Calculated properties

[HSE06+SOC] Ag3(PF6)F2 [C222], holes (remark: The holes are so heavy that they may hop rather than move in bands, which the calculation assumes): S (600 K, doping 1e+18 cm⁻³) = 820 uV/K, S (600 K, doping 1e+19 cm⁻³) = 621 uV/K, S (600 K, doping 1e+20 cm⁻³) = 423 uV/K, S (600 K, doping 1e+21 cm⁻³) = 222 uV/K
[HSE06+SOC] Cd3ZnTe4 [P-43m], mobile electrons: S (600 K, doping 1e+18 cm⁻³) = -298 uV/K, S (600 K, doping 1e+19 cm⁻³) = -127 uV/K
[HSE06+SOC] Hg4Te2SeS [I-42m], holes: S (600 K, doping 1e+18 cm⁻³) = -42 uV/K, S (600 K, doping 1e+19 cm⁻³) = 70 uV/K, S (600 K, doping 1e+20 cm⁻³) = 146 uV/K, S (600 K, doping 1e+21 cm⁻³) = 63 uV/K
[HSE06+SOC] Ca6ZrS8 [Fm-3m], mobile electrons: S (600 K, doping 1e+18 cm⁻³) = -655 uV/K, S (600 K, doping 1e+19 cm⁻³) = -457 uV/K, S (600 K, doping 1e+20 cm⁻³) = -264 uV/K, S (600 K, doping 1e+21 cm⁻³) = -101 uV/K